DFT results

Task: estimate the DFT-HSE06 result for rhombohedral RaSrSe2 (R-3m).
Answer: theoretical VBM–CBM gap 2.95 eV

Q: What does DFT-HSE06 give for B3 lithium chloride?
A: The theoretical VBM–CBM gap is 7.38 eV.
In experiments on LiCl (NaCl structure, Fm-3m), the band gap is 9.4 eV.